Simulation summary

r²SCAN+rVV10 gives K2TcBr4Cl2 [C2/m] a distance to the next valence band of its spin of 0.07 eV. r²SCAN+U predicts that F7 K3 W1 [Cm] has a distance to the next valence band of its spin of 0.00 eV and a distance to the valence top of the other spin of 2.72 eV. r²SCAN predicts that Ag2 F7 Ge1 [C2/c] has a distance to the next valence band of its spin of 0.22 eV. r²SCAN+rVV10 predicts that CsPuHBr6 [P1] has a distance to the next valence band of its spin of 0.03 eV. r²SCAN+U predicts that Ga2 Mn3 O8 [C2/m] has a distance to the next valence band of its spin of 0.51 eV. r²SCAN+U gives CsNiPdF5 [Imma] a distance to the next valence band of its spin of 0.85 eV. r²SCAN predicts that Mn2 Na3 Se6 Ta1 [C2/m] has a distance to the next valence band of its spin of 0.38 eV.